{"compound": "NbYSi", "space_group": "P4/nmm, #129", "method": "PBEsol+DMFT", "γ [mJ/(mol K²)]": 10.755}
{"compound": "Ta2RuPtSn2", "space_group": "I-42d", "method": "r2SCAN", "phonon entropy S_ph(50 K) [J/(mol K)]": 18.6, "phonon entropy S_ph(100 K) [J/(mol K)]": 68.4, "phonon entropy S_ph(200 K) [J/(mol K)]": 150.6, "phonon entropy S_ph(298 K) [J/(mol K)]": 205.8, "phonon entropy S_ph(600 K) [J/(mol K)]": 307.8, "phonon entropy S_ph(1000 K) [J/(mol K)]": 383.4}
{"compound": "AgPt3Ca6", "space_group": "P2_1/m, #11", "method": "r2SCAN", "hull distance [meV per atom]": 86, "cohesive energy E_c [eV per atom]": 3.92, "Fermi-level density of states [per eV per atom]": 0.47, "unrenormalised electronic heat capacity coefficient [mJ/(mol K²)]": 11.0, "density ρ [g cm⁻³]": 5.73, "formation energy per atom including spin-orbit coupling [eV per atom]": -0.642}
{"compound": "Au3YP2", "space_group": "C2/m, #12", "method": "PET-MAD, harmonic, on a structure that the potential relaxed and DFT didn't", "upper-to-lower edge frequency ratio of the lowest phonon band gap (machine-learning potential, 1 if no gap)": 1.07, "zero-point vibrational energy (ZPVE) from a machine-learning interatomic potential [meV per atom]": 28.2, "MLIP vibrational entropy S_vib at 298 K [J/(mol K)]": 239.4}
{"compound": "L12 Rh3V", "system": "(111) biaxial strain, ε = +1.6%", "method": "PBEsol+DMFT", "γ [mJ/(mol K²)]": 6.808}
{"compound": "Ir3Ru", "space_group": "Fmmm, #69", "method": "PBEsol+DMFT", "γ [mJ/(mol K²)]": 9.456}
{"compound": "In2MgCa", "space_group": "Pnma, #62", "method": "r2SCAN", "hull distance [meV per atom]": 27, "cohesive energy E_c [eV per atom]": 2.57, "Fermi-level density of states [per eV per atom]": 0.37, "unrenormalised electronic heat capacity coefficient [mJ/(mol K²)]": 3.44, "density ρ [g cm⁻³]": 4.70}
{"compound": "a-(Sn0.77Ge0.23)O2", "method": "r²SCAN+rVV10", "remark": "a learned potential made the glass", "vibrational entropy S_vib at room temperature [k_B per atom]": 2.33, "ZPVE [meV per atom]": 71.2}
{"compound": "RhNiNb2", "space_group": "I4/mmm, #139", "method": "r2SCAN", "hull distance [meV per atom]": 60, "cohesive energy E_c [eV per atom]": 6.03, "Fermi-level density of states [per eV per atom]": 0.79, "unrenormalised electronic heat capacity coefficient [mJ/(mol K²)]": 7.48, "density ρ [g cm⁻³]": 9.71}
{"compound": "NiRuSc2", "space_group": "Fm-3m, #225", "method": "PBEsol", "lowest Γ-point phonon frequency excluding acoustic modes (imaginary reported as negative) [cm-1]": 160.5, "average linear thermal expansion coefficient at room temperature [ppm/K]": 9.376, "Gruneisen gamma at room temperature": 1.562, "isobaric heat capacity at room temperature [J/(mol K)]": 95.52, "S at 298.15 K [J/(mol K)]": 122.20}
{"compound": "GaAuS2", "space_group": "R-3m, #166", "method": "r2SCAN", "lowest Γ-point phonon frequency excluding acoustic modes (imaginary reported as negative) [cm-1]": 72.25, "average linear thermal expansion coefficient at room temperature [ppm/K]": 8.203, "basal-plane linear expansion coefficient α_⊥ at room temperature [ppm/K]": 9.527, "linear thermal expansivity along c at room temperature [ppm/K]": 5.555, "Gruneisen gamma at room temperature": 0.967, "isobaric heat capacity at room temperature [J/(mol K)]": 90.76}
{"compound": "Ga2CoTi2", "space_group": "I4_1/amd, #141", "method": "r2SCAN", "hull distance [meV per atom]": 65, "cohesive energy E_c [eV per atom]": 4.41, "Fermi-level density of states [per eV per atom]": 0.48, "unrenormalised electronic heat capacity coefficient [mJ/(mol K²)]": 5.70, "density ρ [g cm⁻³]": 6.48}
{"compound": "Ga2Te5", "space_group": "I4/m", "method": "r²SCAN+rVV10", "V(300 K) [Å3/atom]": 31.76, "crystal density (300 K) [g cm⁻³]": 5.81, "B_static [GPa]": 23, "K(T = 0 K) [GPa]": 23, "K(T = 300 K) [GPa]": 22, "isobaric heat capacity at room temperature [J/(mol K)]": 170.1, "lab value": "density = 5.85 g/cm³ (tetragonal, single crystal, directly measured density)"}
{"compound": "PuInNa2Te4", "space_group": "P2/m, #10", "method": "r²SCAN+rVV10", "hull distance [meV per atom]": 43, "cohesive energy E_c [eV per atom]": 3.33, "Fermi-level density of states [per eV per atom]": 0.12, "unrenormalised electronic heat capacity coefficient [mJ/(mol K²)]": 2.32, "density ρ [g cm⁻³]": 6.09, "formation energy per atom including spin-orbit coupling [eV per atom]": -0.992}
{"compound": "SrMgCu2", "space_group": "Pmmn", "method": "r2SCAN", "hull distance [meV per atom]": 72, "cohesive energy E_c [eV per atom]": 2.86, "Fermi-level density of states [per eV per atom]": 0.46, "unrenormalised electronic heat capacity coefficient [mJ/(mol K²)]": 4.28, "density ρ [g cm⁻³]": 4.32}
{"compound": "BeMg31Se32", "space_group": "P-43m, #215", "system": "element: Be", "method": "r²SCAN, harmonic", "r2SCAN ratio of the top to the bottom of the first phonon gap (1 if gapless)": 1.48, "DFT-r2SCAN zero point energy [meV per atom]": 36.2, "vibrational entropy S_vib at 298 K (r2SCAN) [J/(mol K)]": 2035, "r2SCAN Be-projected mean phonon frequency ⟨ω⟩ [cm-1]": 393, "⟨F⟩_Be (r²SCAN) [N/m]": 85, "square root of the one-axis MSD of beryllium atoms at 0 K calculated with the r²SCAN functional [Å]": 0.0742}